{"compound": "Np2OCl8", "space_group": "Immm, orthorhombic", "method": "r2SCAN+rVV10", "net magnetic moment [μB per formula unit]": 0.00}
{"compound": "Cr5S4", "space_group": "I4/m, tetragonal", "method": "r2SCAN+rVV10", "remark": "not the ground state", "net magnetic moment [μB per formula unit]": 19.87}
{"compound": "MnRu2Sb", "space_group": "P4/mmm", "method": "DFT-LDA", "remark": "other calculations of this phase find no net moment", "net magnetic moment [μB per formula unit]": 3.86}
{"compound": "TiVSn2S8", "space_group": "P-3m1, trigonal", "method": "DFT-LDA", "remark": "another spin order may be lower", "net magnetic moment [μB per formula unit]": 1.00}
{"compound": "Zr5ZnPb3", "space_group": "P6_3/mcm, hexagonal", "method": "r2SCAN meta-GGA", "net magnetic moment [μB per formula unit]": 0.00}
{"compound": "Mn4Se2STe", "space_group": "I-42m, tetragonal", "method": "DFT (PBEsol)", "remark": "not the ground state", "net magnetic moment [μB per formula unit]": 19.25}
{"compound": "NaYAu2", "space_group": "Cmcm", "method": "DFT (PBE)", "net magnetic moment [μB per formula unit]": 0.00}
{"compound": "TaMo", "space_group": "Pm-3m", "method": "r2SCAN meta-GGA", "net magnetic moment [μB per formula unit]": 0.00}